According to DFT-r2SCAN, Zn₂Ni₅Si in I4/mmm has a mean atoms-in-molecules (AIM) charge on Ni of -0.18 e, a mean atoms-in-molecules (AIM) charge on Zn of 0.23 e and a mean atoms-in-molecules (AIM) charge on Si of 0.43 e.
According to DFT-r2SCAN, LiSi₂BO₆ in P2₁ has a mean atoms-in-molecules (AIM) charge on Li of 0.91 e, a mean atoms-in-molecules (AIM) charge on Si of 3.35 e, a mean atoms-in-molecules (AIM) charge on B of 2.46 e and a mean atoms-in-molecules (AIM) charge on O of -1.68 e.
At the DFT-r2SCAN level, IrRh₄Cr in Cmmm shows a mean atoms-in-molecules (AIM) charge on Cr of 1.07 e, a mean atoms-in-molecules (AIM) charge on Rh of -0.15 e and a mean atoms-in-molecules (AIM) charge on Ir of -0.47 e.
At the DFT-r2SCAN level, PdWB in Cmcm shows a mean atoms-in-molecules (AIM) charge on W of 1.10 e, a mean atoms-in-molecules (AIM) charge on Pd of -0.44 e and a mean atoms-in-molecules (AIM) charge on B of -0.66 e.
At the r²SCAN+rVV10 level, C₁₇H₁₃BrO₂Se in P1̄ shows a mean atoms-in-molecules (AIM) charge on C of 0.00 e, a mean atoms-in-molecules (AIM) charge on H of 0.08 e, a mean atoms-in-molecules (AIM) charge on O of -1.12 e, a mean atoms-in-molecules (AIM) charge on Se of 1.27 e and a mean atoms-in-molecules (AIM) charge on Br of -0.09 e.
At the DFT-r2SCAN level, TlCs₅F₆ in C2/m shows a mean atoms-in-molecules (AIM) charge on Cs of 0.89 e, a mean atoms-in-molecules (AIM) charge on Tl of 0.82 e and a mean atoms-in-molecules (AIM) charge on F of -0.88 e.
According to r²SCAN+rVV10, PdO2 in R-3m has a mean atoms-in-molecules (AIM) charge on Pd of 1.49 e and a mean atoms-in-molecules (AIM) charge on O of -0.75 e.
At the DFT-r2SCAN level, Sn₂OF₅ in C2/m shows a mean atoms-in-molecules (AIM) charge on Sn of 2.52 e, a mean atoms-in-molecules (AIM) charge on O of -1.28 e and a mean atoms-in-molecules (AIM) charge on F of -0.75 e.
At the DFT-r2SCAN level, Mg5Ga5Sn in P-6m2 shows a mean atoms-in-molecules (AIM) charge on Mg of 1.45 e, a mean atoms-in-molecules (AIM) charge on Ga of -0.96 e and a mean atoms-in-molecules (AIM) charge on Sn of -2.41 e.
According to r²SCAN+rVV10, C₁₄H₁₆MnN₂O₆ in P2₁/c has a mean atoms-in-molecules (AIM) charge on N of -1.36 e, a mean atoms-in-molecules (AIM) charge on H of 0.22 e, a mean atoms-in-molecules (AIM) charge on Mn of 1.57 e, a mean atoms-in-molecules (AIM) charge on C of 0.39 e and a mean atoms-in-molecules (AIM) charge on O of -1.29 e.
According to DFT-r2SCAN, Rh₆CaGeAs₃ in P6̄m2 has a mean atoms-in-molecules (AIM) charge on Ca of 1.41 e, a mean atoms-in-molecules (AIM) charge on Rh of -0.25 e, a mean atoms-in-molecules (AIM) charge on Ge of 0.45 e and a mean atoms-in-molecules (AIM) charge on As of -0.12 e.
According to DFT-r2SCAN, Sn₃NiY₃Ge₂ in P6̄2m has a mean atoms-in-molecules (AIM) charge on Y of 1.60 e, a mean atoms-in-molecules (AIM) charge on Ni of -0.68 e, a mean atoms-in-molecules (AIM) charge on Sn of -0.44 e and a mean atoms-in-molecules (AIM) charge on Ge of -1.41 e.